Computed values

rev-vdW-DF2 gives Br4OTaTl (space group C2, monoclinic) a unit cell volume (Z = 2) of 379.3 Å³.

DFT (PBEsol) predicts that PdPtGaAl (space group P4mm) has a unit cell volume of 57.53 Å³ and a number of formula units Z of 1.

r²SCAN+D3(BJ) predicts that ReS8V3 (space group Pmm2, orthorhombic) has a unit cell volume of 207.0 Å³ and a number of atoms in the cell of 12.

DFT (PBEsol) gives C3GePb2SiSn (space group P1, triclinic) a conventional cell volume (8 atoms) of 142.8 Å³.

r²SCAN+rVV10 predicts that ISSb (space group P3m1, trigonal) has a unit-cell volume of 92.58 Å³ and a number of atoms in the cell of 3.

PET-OMat-S (machine-learned potential) predicts that MgMnGe (space group P4/nmm) has a volume of the conventional unit cell (Z = 2) of 97.52 Å³.

HSE06+D3(BJ) gives 1T-S2Ti a unit cell volume (3 atoms) of 53.63 Å³ and a volume per atom of 17.88 Å³.

r²SCAN+rVV10 gives As3Ge2Si (space group P-3m1, trigonal) a cell volume (Z = 1) of 111.9 Å³.

DFT (PBE) gives HgLaNiSi (space group Cmmm, orthorhombic) a volume of the unit cell (16 atoms) of 333.6 Å³.

r²SCAN+U+rVV10 gives Cl8FeIn2 (space group C2/m, monoclinic) a unit cell volume of 639.3 Å³, a number of atoms in the cell of 22 and a volume per atom of 29.06 Å³.

r2SCAN meta-GGA predicts that Cl4Li2Mg (space group Fd-3m, cubic) has a cell volume V of 1147 Å³ and a number of atoms in the cell of 56.

r2SCAN meta-GGA gives Cl2NbO (space group C2, monoclinic) a unit cell volume of 341.9 Å³ and a number of atoms in the cell of 16.

r²SCAN+rVV10 gives NbZnAl2 (space group P4/mmm) a volume of the conventional unit cell (Z = 1) of 60.84 Å³.

r²SCAN+rVV10 gives SnCl2 (space group Fm-3m) a unit-cell volume of 324.1 Å³ and a number of atoms in the cell of 12.

r2SCAN meta-GGA predicts that tetragonal KN3 has a unit cell volume of 261.1 Å³, a number of formula units Z of 4 and a volume per atom of 16.32 Å³.

r2SCAN meta-GGA gives SnO2 (space group P3121) a conventional cell volume of 150.6 Å³ and a number of atoms in the cell of 9.